{"formula": "ordered W0.5Mo0.5PSb", "sg": "Cm", "case": "+1.2% biaxial strain in the (001) plane", "xc": "DFT-r2SCAN", "distance from W to its farthest first-shell neighbor [Å]": 2.837, "strain along the (001) plane normal [%]": -0.853}
{"formula": "ordered In0.5Al0.5Sb", "sg": "R3m", "case": "holes", "xc": "HSE06 with spin–orbit coupling", "peak relaxation-time-normalized power factor at 300 K [×10¹⁰ W/(m K² s)]": 4.2, "peak relaxation-time-normalized power factor at 600 K [×10¹⁰ W/(m K² s)]": 14, "peak relaxation-time-normalized power factor at 900 K [×10¹⁰ W/(m K² s)]": 27}
{"formula": "Sr2YHfAs4", "sg": "P2/m", "xc": "r2SCAN+rVV10", "Sr 4d PDOS at E_F (states/eV/Sr atom)": 0.17, "Y 4d PDOS at E_F (states/eV/Y atom)": 0.15, "Hf 5d PDOS at E_F (states/eV/Hf atom)": 0.13, "As 4s PDOS at E_F (states/eV/As atom)": 0.004, "As 4p PDOS at E_F (states/eV/As atom)": 0.50}
{"formula": "BaAuAgGe2", "sg": "I-4m2", "xc": "PET-OMat-S (machine-learned potential)", "E_f [eV atom⁻¹]": -0.43}
{"formula": "Cs2SrTa2O7", "sg": "I4/mmm", "xc": "r2SCAN+rVV10", "magnetic moment per atom [μ_B/atom]": 0.00}
{"formula": "Pu(NO2)3", "sg": "R3m", "xc": "DFT-r2SCAN", "magnetic moment per atom [μ_B/atom]": 0.00}
{"formula": "K3Zn2F7", "sg": "I4/mmm", "case": "K-on-Zn antisite, in the growth that favours it most", "xc": "r2SCAN with HSE06 band edges", "remark": "further charges may be stable", "midgap formation energy [eV]": 0.49}
{"formula": "La2FeSnO6", "sg": "R-3", "xc": "r2SCAN+U shifted to the HSE06 gap", "refractive index perpendicular to the c axis at 589 nm": 2.18, "n_c(589 nm)": 2.13}
{"formula": "HfZrS2Se2", "sg": "P21/m", "case": "sheet, 2 layers", "xc": "rVV10", "cleaving energy [J m-2]": 0.38}
{"formula": "La2Ag2GeSi", "sg": "P-6m2", "xc": "DFT-r2SCAN", "resistivity–mean free path product along the worst axis [×10⁻¹⁶ Ω m²]": 199}
{"formula": "La2Cu3Ga", "sg": "Imm2", "xc": "DFT-r2SCAN", "absorptive part of the interband relative permittivity at 3 eV": 7.9, "absorptive part of the interband relative permittivity at 5 eV": 6.0}
{"formula": "TaNiGa(1 1 0)", "sg": "F-43m", "case": "outermost layer TaNiGa, subsurface TaNiGa", "xc": "DFT-r2SCAN", "calculated E_g,surf [eV]": 0.00}